First-principles data

Task: estimate the PBEsol+DMFT at 600 K with a fixed double counting, paramagnetic result for orthorhombic Co3 Ga2 Ge2 [Immm, #71].
Answer: paramagnet's gap by DMFT 0.0 eV, mass enhancement by DMFT 1.44, electronic heat capacity coefficient γ by DMFT, per formula unit 13.0 mJ/(mol K²), instantaneous local moment by DMFT 1.378 μB and lasting local moment by DMFT 0.24 μB

Q: What does r2SCAN+U give for orthorhombic Ag2 F7 Ni1 Sc1 [Imm2, #44]?
A: The hole mass (along c) is 14 m_e, the hole mass (along a) is 17 m_e and the hole mass (along b) is 21 m_e.

Task: estimate the hybrid DFT (HSE06) result for orthorhombic Hf1 Pb1 Rh1 [Pnma, #62] (at the lattice parameters of HfRhGe).
Answer: calculated band gap 0.00 eV

Task: estimate the r2SCAN+rVV10 result for AuTa2F12 [P-1].
Answer: bulk modulus 18 GPa